Computed values

1. Nb3N2 in P-31m: DFT-r2SCAN formation energy from the elements -1.09 eV atom⁻¹
2. Ti2WGe6 in C222: DFT-r2SCAN Ti 3d partial density of states at the Fermi level per eV per Ti atom 0.59, W 5d partial density of states at the Fermi level per eV per W atom 0.51, Ge 4s partial density of states at the Fermi level per eV per Ge atom 0.015, Ge 4p partial density of states at the Fermi level per eV per Ge atom 0.086
3. Ca4Cu3Ag in Pmm2: DFT-r2SCAN average Bader volume of Ca 16.3 Å³, average Bader volume of Cu 31.4 Å³, average Bader volume of Ag 36.1 Å³
4. V3O4F2 in Pc: r²SCAN+U electron density-of-states effective mass 3.7 m₀, effective density of states in the conduction band at 300 K 1.8e+20 cm^-3, spacing of the two lowest conduction bands in the spin channel of the CBM 0.06 eV, energy separation to the opposite-spin conduction band minimum 1.36 eV, hole effective mass 7.8 m₀, m_dh* 5.4 m₀
5. Y2Rh2CuSi3 in Amm2: DFT-r2SCAN resistivity ρ_a at T = 300 K 22 μΩ-cm, ρ_b(300 K) 36 μΩ-cm, ρ_c(300 K) 19 μΩ-cm
6. Zr2GeC in R3m, on the lattice of Ti2GeC: DFT-r2SCAN average nearest-neighbor distance ⟨d_NN⟩ 2.298 Å, average distance from the Zr site to its 3 nearest neighbors 2.175 Å
7. MgCdO2 in Pmmn: r²SCAN shifted to the HSE06 gap theoretical offset of the absorption onset above the band gap 0.82 eV, threshold energy for direct absorption of 10 per micrometer 3.98 eV, direct contribution to the absorption coefficient at 589 nm 0.00 per μm, ideal PCE at 0.5 μm absorber thickness (direct transitions only) 1.6 %
8. ordered Hg0.4Zn0.6Se0.6Te0.4 in Cm: DFT (LDA) (remark: doubtful: it includes the strain energy of another functional's geometry) formation energy from the elements -0.28 eV atom⁻¹
9. Cd3HgTl4Cl4 in I-42m, +1.2% biaxial strain in the (001) plane: DFT-HSE06 volume per atom 32.0 Å³/atom
10. Sr2ZnSbP in P21/m, free carriers (electrons): r²SCAN with spin–orbit coupling (remark: The undoped crystal's own electrons and holes change the coefficient by 10 μV/K or more up to 10¹⁸ per cm³ at 600 K and up to 10¹⁹ at 900 K, and the second set's often at heavier doping and lower temperature too. Those values, of which some even have their sign reversed, hang on the gap, and on giving electrons and holes the same relaxation time. r2SCAN usually makes a gap too narrow. HSE06 gives these bands a gap of 0.97 eV) Seebeck coefficient at 300 K and a carrier concentration of 1e+18 cm⁻³ -564 μV K⁻¹, Seebeck coefficient at 300 K and a carrier concentration of 1e+19 cm⁻³ -367 μV K⁻¹, Seebeck coefficient at 300 K and a carrier concentration of 1e+20 cm⁻³ -180 μV K⁻¹, Seebeck coefficient at 300 K and a carrier concentration of 1e+21 cm⁻³ -48 μV K⁻¹
11. ordered AgGa0.5Al0.5O2 in P-3m1, at 300 K: DFT-r2SCAN phonon frequency at which cumulative κ_lat reaches 50% of the total 107 cm^-1, phonon frequency at which cumulative κ_lat reaches 90% of the total 301 cm^-1
12. B4BiAsSb2 in Amm2, +1.6% biaxial strain in the (001) plane, other dimensions held: DFT (LDA) photon energy at which the absorption coefficient reaches 10 μm⁻¹ 2.368 eV, optical reflectivity at a wavelength of 589 nm 38.71 %, n(589 nm) 4.289, extinction coefficient k at 589 nm 0.136, n(193 nm) 1.307, extinction coefficient k at 193 nm 3.108
13. Sr2AlSnS5 in Cmc21: DFT-r2SCAN ⟨q_Bader⟩(Sr) 1.55 e, ⟨q_Bader⟩(Al) 2.34 e, ⟨q_Bader⟩(Sn) 1.31 e, ⟨q_Bader⟩(S) -1.35 e
14. SrSi(AsO4)2 in C2/m, holes: HSE06 with spin–orbit coupling Seebeck coefficient at 600 K and a carrier concentration of 1e+18 cm⁻³ 745 μV K⁻¹, Seebeck coefficient at 600 K and a carrier concentration of 1e+19 cm⁻³ 547 μV K⁻¹, Seebeck coefficient at 600 K and a carrier concentration of 1e+20 cm⁻³ 349 μV K⁻¹, Seebeck coefficient at 600 K and a carrier concentration of 1e+21 cm⁻³ 156 μV K⁻¹
15. La4Ni3Ir in Pmm2: DFT-r2SCAN shear modulus G 15 GPa, Young's modulus 42 GPa
16. CrMnB2 in Amm2: DFT-r2SCAN product of resistivity and electron mean free path along the least favourable axis 26.0 ×10⁻¹⁶ Ω m²
17. Ni2SiTe4 in R-3m: r²SCAN+rVV10 net magnetic moment μ 0.00 μ_B/atom
18. a-Hf13.9Al13.5Zr8.2O64.4: r²SCAN with HSE06's shift (remark: a learned potential made the glass) theoretical Tauc band gap 5.538 eV, n at 633 nm 1.976
19. AuAsSe in P21/c: r²SCAN+rVV10 zz component of the As electric-field-gradient tensor in its principal axis system 17.2 ×10²¹ V/m², As quadrupolar asymmetry parameter η_Q 0.59, absolute value of the nuclear quadrupole coupling constant of arsenic 129 MHz, frequency of the uppermost As NQR line 68.3 MHz, zz component of the Se electric-field-gradient tensor in its principal axis system -18.6 ×10²¹ V/m², Se quadrupolar asymmetry parameter η_Q 0.87
20. LaPdAl3 in I4mm, neutral Vac_{Al}, site 2a at 0 0 0.59, Al-rich: DFT-r2SCAN ΔE_f 2.13 eV
21. MgMnHfS4 in Imma: DFT-r2SCAN electron density-of-states effective mass 0.71 m₀, effective density of states in the conduction band at 300 K 1.5e+19 cm^-3, spacing of the two lowest conduction bands in the spin channel of the CBM 0.00 eV, hole effective mass 1.2 m₀, m_dh* 1.5 m₀, effective DOS N_v (T = 300 K) 4.4e+19 cm^-3
22. CsRb4CuO2Se in P4/mmm: r²SCAN+rVV10 formation energy from the elements -1.22 eV atom⁻¹
23. Tl2Ta3NbO11 in C2/c: DFT-r2SCAN volume per atom 12.7 Å³/atom
24. CoGa2Se3 in P-3m1: r²SCAN+rVV10 theoretical band gap 0.40 eV